[PBEsol] GeSi11C2 (R3m): cell volume (hexagonal axes, 42 atoms) = 725.7 Å³
[BEEF-vdW] SrZn2F6 (P-31m): cell volume (9 atoms) = 136.1 Å³, volume per atom = 15.13 Å³
[r2SCAN+rVV10] Rb4FeSe4 (P42/nmc): cell volume (18 atoms) = 630.5 Å³, volume per atom = 35.03 Å³
[rVV10] CrRh3 (Pm-3m): cell volume (Z = 1) = 55.77 Å³